Simulation summary

With r²SCAN, we obtain for orthorhombic Y7Pt2S2 (Imm2, No. 44) a plasma frequency of 2.01 eV, a √⟨v_F²⟩ of 2.34 ×10⁵ m/s, a figure of merit ρ_0λ of 31.1 ×10⁻¹⁶ Ω m², a minimum plasma frequency of 1.03 eV, a largest principal plasma frequency of 3.15 eV and a product of resistivity and electron mean free path along the most favourable axis of 13.4 ×10⁻¹⁶ Ω m².
With r2SCAN with spin–orbit coupling, we obtain for electrons in AuAlTe2 (Pccm) a peak τ-scaled power factor σS²/τ at 900 K under the constraint abs(S) ≥ 100 μV K⁻¹ of 13 ×10¹⁰ W/(m K² s).
Calculations on tetragonal NdAgIn3 (I4mm, No. 107) with r²SCAN yield a net magnetization of 0.7 μB per atom.
Calculations on carbon incorporated on the silicon sublattice complexed with a silicon-site vacancy in zinc-blende Si0.5Ge0.5 (chemically ordered alloy) with HSE (remark: C_Si–v_Si can rearrange into a lower defect; C_Si(0) can rearrange into a lower defect) yield a pairing energy (positive = bound) for Fermi level at the valence band maximum of 0.14 eV and a pairing energy (positive = bound) for Fermi level in the middle of the gap of 0.08 eV.
Calculations on antimony incorporated on the selenium sublattice in monoclinic AsSe2 (C2, No. 5) (crystallographic site 4c, frac. coords. [0.03, 0.28, 0.93]) with r2SCAN+rVV10 with HSE06 band edges yield an E_ZPL (electron capture, initial charge 0) of 1.08 eV, a Franck-Condon shift d_FC for capture of an electron by a center of charge 0 of 0.38 eV, a mean energy of the phonons coupled to electron capture by a center of charge 0 of 15 meV, a lower bound to the Huang-Rhys S factor for electron capture at a centre in charge state 0 of 25.6, a classical barrier for nonradiative electron capture in the 0 charge state of 0.33 eV and a luminescence band maximum for radiative capture of an electron by the defect with charge 0 of 0.70 eV.
Calculations on orthorhombic Sr3BCNCl2 (Pnma, No. 62) with r²SCAN yield a V_zz(N) of -1.80 ×10²¹ V/m², a η_Q(N) of 0.06, a magnitude of e²qQ/h at the N site of 0.887 MHz and a highest N NQR frequency of 0.679 MHz.
Calculations on fluorite-type PtIn2(110) grown on cubic LaTe(100) with r2SCAN+rVV10 yield a W_sep of 1.32 J/m², a minimum distance across the interface d_min of 2.89 Å and a work function of PtIn2 minus that of LaTe of 1.67 eV.
With r²SCAN, we obtain for cubic Li7Mg (Fm-3m, No. 225) a volume per atom of 21 Å³ per atom.
Calculations on the 193Ir Mössbauer spectrum of triclinic Ba2Ir7O18 (P-1, No. 2) with r²SCAN yield a mean isomer shift δ with respect to metallic iridium of -0.48 mm/s.
With r²SCAN, we obtain for orthorhombic Ba4Ir3O10 (Cmce, No. 64) a Bader volume averaged over Ba sites of 22.7 Å3, a Bader volume averaged over Ir sites of 11.7 Å3 and a Bader volume averaged over O sites of 12.8 Å3.
Calculations on C on Al's site next to C on O's site in alpha-Al2O3 (R-3c) with r²SCAN (remark: the host may rearrange around C_Al–C_O(+7); C_Al–C_O(+7) may not be converged; a level of C_Al–C_O may be missing) yield a metastable ε(7+/6+) − E_v of 2.20 eV.
With HSE, we obtain for rhombohedral Cd3ZnS2Se2 (R3m, No. 160) a formation enthalpy of -0.8 eV/atom.
With GGA-PBEsol, we obtain for cubic ErPt3 (Pm-3m, No. 221) a net magnetization of 0.8 μB per atom.
With r²SCAN, we obtain for orthorhombic ordered MgSe0.6S0.4 (Cmc2_1, No. 36) a net magnetization of 0.0 μB per atom.
With HSE, we obtain for gallium incorporated on the silicon sublattice complexed with a silicon-on-carbon antisite defect in 4H-SiC (remark: Ga_Si–Si_C(+5) can rearrange into a lower defect; Ga_Si–Si_C(+5) may not be converged; Ga_Si–Si_C can rearrange into a lower defect) a pairing energy (positive = bound) for (Ga_{Si}–Si_{C}) (q = +5) formed from Ga_{Si} (q = 0) + Si_{C} (q = +1) + 4 h⁺ of 1.43 eV.
With r²SCAN, we obtain for hexagonal V3WS6 (P6_322, No. 182) a V_zz(W) of -11.9 ×10²¹ V/m², a η_Q(W) of 0.71, a V_zz(S) of 1.77 ×10²¹ V/m², a η_Q(S) of 0.12, a magnitude of e²qQ/h at the S site of 2.98 MHz and a highest S NQR frequency of 1.49 MHz.
Calculations on orthorhombic IrCu3Al2 (Cmmm, No. 65) with GGA-PBEsol (remark: without LO-TO splitting) yield a maximum zone-center phonon frequency (no LO-TO splitting) of 356 cm⁻¹.
With rev-vdW-DF2, we obtain for tetragonal OF2 (I4_1/amd, No. 141) (under 0.5 GPa pressure) a volume per atom of 15 Å³ per atom.
Calculations on the rhombohedral InSe(0001)/trigonal MgO2H2(0001) heterojunction with r2SCAN+rVV10 with HSE06 band edges yield a hole barrier from InSe into MgO2H2 of 0.01 eV and an electron barrier from MgO2H2 into InSe of -5.41 eV.
With SevenNet-l3i5 (machine-learned potential), we obtain for trigonal LaZrBiO6 (P312, No. 149) a lowest optical phonon frequency at Γ (imaginary shown as negative) of 81.04 cm⁻¹.
Calculations on orthorhombic BaSrCuS3 (Cmcm, No. 63) with r2SCAN+rVV10 yield a mean atoms-in-molecules (AIM) charge on Ba of 1.48 e, a mean atoms-in-molecules (AIM) charge on Sr of 1.51 e, a mean atoms-in-molecules (AIM) charge on Cu of 0.53 e and a mean atoms-in-molecules (AIM) charge on S of -1.17 e.
Calculations on triclinic Cd5S2Se2Te (P-1, No. 2) with HSEsol yield a density of states within about 0.4 eV of the Fermi energy of 0.061 states/eV per atom.
Calculations on negative charge carriers (e⁻) in hexagonal BaO (P6_3/mmc, No. 194) with HSE06 with spin–orbit coupling yield a thermopower S with 1e+18 carriers/cm³ at 900 K of -578 μV K⁻¹, a thermopower S with 1e+19 carriers/cm³ at 900 K of -383 μV K⁻¹, a thermopower S with 1e+20 carriers/cm³ at 900 K of -213 μV K⁻¹ and a thermopower S with 1e+21 carriers/cm³ at 900 K of -98 μV K⁻¹.
With r2SCAN+rVV10, we obtain for rhombohedral K2AgEuCl6 (R-3m, No. 166) a first-neighbor distance r(Ag–Cl) of 2.63 Å, a first-neighbor distance r(Eu–Cl) of 2.68 Å and a first-neighbor distance r(K–Cl) of 3.39 Å.